First-principles data

Compound, Space group, System, Method, Remark, Result
Sr₉YV₆O₂₆, "Pm, #6", -, r²SCAN+U, the magnetic order is undecided, maximum on-site magnetic moment 0.86 μB; saturation magnetization 0.02 T; min(E_non-FM) − EFM 0.0 meV per magnetic atom
C₁₄H₁₄Cl₂Sn, "C2/c, #15", -, r²SCAN with spin–orbit coupling, -, SOC-induced valence-band spin splitting 0.00 meV; linear-in-k valence-band spin-splitting parameter 0.00 eV Å; conduction-electron spin splitting 0.00 meV; spin-splitting strength α in the conduction band 0.00 eV Å
Ni₂IrSi, "P4/mmm, #123", -, r2SCAN meta-GGA, -, worst-axis ρ0λ 17.4 ×10⁻¹⁶ Ω m²; spin polarization of the current 24 %
Au₂Tl₂I₃Br₅, "P1, #1", +3% biaxial (001) strain at constant perpendicular cell length, r²SCAN+rVV10, -, frequency of the lowest Γ-point optical mode (negative values denote imaginary frequencies) 22.57 cm-1
WNi6Rh, I4/mmm, -, r2SCAN meta-GGA, -, saturation magnetization 0.29 T; P(EF) -43 %
FeGa₂SnO₆, "P1, #1", -, r²SCAN+U, -, formation energy relative to the convex hull 63 meV per atom; D_calc 6.42 g/cm3; ΔEf with SOC -1.918 eV per atom
MgZn₂Al₃, "Immm, #71", -, r2SCAN meta-GGA, -, C_abs/V of a small sphere in water (400–700 nm) 5.5 μm²/μm³; C_abs/V of a small sphere in water (700–1350 nm) 2.8 μm²/μm³
SrIr₄In₆, "I-42m, #121", -, r2SCAN meta-GGA, -, intensity reflection coefficient at 450 nm 38 %; intensity reflection coefficient at 550 nm 41 %; intensity reflection coefficient at 633 nm 44 %; intensity reflection coefficient at 650 nm 45 %
Li2B10H10, P6422, holes, HSE06 with spin–orbit coupling, "The holes are so heavy that they may hop rather than move in bands, which the calculation assumes", maximum power factor per unit relaxation time (PF/τ) at 600 K 4.8 ×10¹⁰ W/(m K² s); maximum power factor per unit relaxation time (PF/τ) at 900 K 5.5 ×10¹⁰ W/(m K² s)
Ba₈Sr, "Cmcm, #63", -, r2SCAN meta-GGA, -, formation energy relative to the convex hull 0.0 meV per atom; cohesive energy per atom 2.08 eV per atom; D_calc 3.32 g/cm3
PrP₅ (praseodymium pentaphosphide), "P2₁/m, #11", -, r2SCAN meta-GGA, -, max. polar LO freq. 478 cm-1
HfZr2NiRu2Al3, Amm2, -, r2SCAN meta-GGA, -, absorptive part of the interband relative permittivity at 0.5 eV 60; absorptive part of the interband relative permittivity at 0.75 eV 45; absorptive part of the interband relative permittivity at 1 eV 32; absorptive part of the interband relative permittivity at 1.25 eV 33; absorptive part of the interband relative permittivity at 1.5 eV 39; absorptive part of the interband relative permittivity at 2 eV 23
CsK₂Np₃S₈, "Pc, #7", -, r²SCAN+rVV10, -, valence band edge splitting ΔEv between spin channels 0.62 eV; energy of the other spin channel's band edge above the conduction band minimum 1.03 eV
"interface of InGaSb (In fraction 0.625) with InAsSb (Sb fraction 0.5), strained to In₀.₃₁₂₅Ga₀.₆₈₇₅Sb (001)", -, -, HSE06 with spin–orbit coupling, -, conduction band discontinuity ΔEc (positive if higher in InAs₀.₅Sb₀.₅) -0.398 eV; valence band discontinuity ΔEv (positive if higher in In₀.₆₂₅Ga₀.₃₇₅Sb) 0.288 eV; calculated Eg(In₀.₆₂₅Ga₀.₃₇₅Sb) 0.183 eV; calculated Eg(InAs₀.₅Sb₀.₅) 0.073 eV
rock-salt InN, Fm-3m, "Mg substituting for In, 1 in 16", DFT (PBEsol), -, substitutional energy -1.09 eV
H2Ca2O3, P-3m1, -, DFT-LDA, -, heat of formation -2.58 eV per atom
Ti₃O, "P-31c, #163", "(10-10) surface plane, Ti₄O-terminated, with Ti₄O₂ beneath", r2SCAN meta-GGA, -, work function Φ 3.16 eV
CsAgAmTe3, Cmcm, -, r²SCAN+rVV10, -, size of the spin moment per americium atom with spin-orbit interaction included 5.83 μB; size of the spin moment per tellurium atom with spin-orbit interaction included 0.17 μB
Eu3(BO3)2, C2/c, -, r²SCAN shifted to the HSE06 gap, -, index of refraction at 31° to the a-axis for a wavelength of 589 nm 2.07; refractive index for 589 nm light polarised parallel to the b-axis 2.08; principal index of refraction at λ = 589 nm with vibration direction 41° from c 2.17
I4/mmm protactinium(101) on I-42d silver indium telluride (110), -, -, r²SCAN+rVV10 with HSE06 band edges, this method failed a lab check: a barrier's change between two metals on one substrate, n-SBH -0.0844 eV; p-SBH 0.881 eV
La4Bi2N2Se, C2/m, -, r²SCAN+rVV10, -, principal EFG component Vzz at the Bi site 94.0 ×10²¹ V/m²; quadrupole asymmetry parameter for bismuth 0.28; Bi NQCC (absolute value) 959 MHz; highest pure quadrupole resonance frequency of bismuth 159 MHz; principal EFG component Vzz at the N site -1.27 ×10²¹ V/m²; quadrupole asymmetry parameter for nitrogen 0.06
ScTiPd4, Cmcm, -, r2SCAN meta-GGA, -, Bader volume averaged over Sc sites 10.1 Å³; Bader volume averaged over Ti sites 10.1 Å³; Bader volume averaged over Pd sites 18.6 Å³
CaLaMgTaO₆, "Pc, #7", -, r2SCAN meta-GGA, -, principal EFG component Vzz at the Ca site -2.18 ×10²¹ V/m²; quadrupole asymmetry parameter for calcium 0.09; Ca NQCC (absolute value) 2.15 MHz; highest pure quadrupole resonance frequency of calcium 0.461 MHz; principal EFG component Vzz at the La site -11.5 ×10²¹ V/m²; quadrupole asymmetry parameter for lanthanum 0.34
Cs₃LaP₂S₈, "P2₁, #4", -, r²SCAN+rVV10, -, avg. Bader charge (Cs) 0.83 e; avg. Bader charge (La) 1.95 e; avg. Bader charge (P) 1.61 e; avg. Bader charge (S) -0.96 e
NbW, "Amm2, #38", +1.6% [001] uniaxial strain, MACE-MPA-0 (machine-learned potential), -, cell volume per atom 17.1 Å³/atom
PtAg₅, "P4/mmm, #123", -, vdW-DF3-opt1, -, density of electronic states g(E) within roughly 0.4 eV on either side of the Fermi level 0.363 states/eV per atom
CaFe₂(PO₄)₂, "C2/c, #15", -, r²SCAN+U, -, formation energy relative to the convex hull 6 meV per atom; D_calc 3.54 g/cm3
CsRbRe₂O₈, "R-3m, #166", -, r2SCAN meta-GGA, -, Rb NQCC (absolute value) 25.0 MHz; highest pure quadrupole resonance frequency of rubidium 12.5 MHz; principal EFG component Vzz at the Re site -0.24 ×10²¹ V/m²; Re NQCC (absolute value) 11.4 MHz; highest pure quadrupole resonance frequency of rhenium 3.42 MHz
MgZn₃Se₂Te₂, "P3m1, #156", at p = 4 GPa, MS2, -, cell volume per atom 24.7 Å³/atom
Fm-3m ZrO2(111) on P63/mmc GaS(0001), -, -, r²SCAN+rVV10, -, work of separation 0.46 J/m²; closest atomic contact across the interface 3.20 Å; potential step due to the interface dipole 0.70 eV
RbSb, "P2₁2₁2₁, #19", "(001) surface plane, slab thickness = 12.7 Å", vdW-DF-cx, -, CBM depth below vacuum 0.92 eV
FeV(PO₄)₂, "P1, #1", -, HSE06 hybrid DFT, -, max. abs. magnetic moment per Fe atom (within atomic spheres) 4.04 μB; max. abs. magnetic moment per V atom (within atomic spheres) 1.51 μB